SG4 predicts that the thallium cadmium bromide TlCdBr3 [Pnma] has a computed smallest direct gap of 2.845 eV.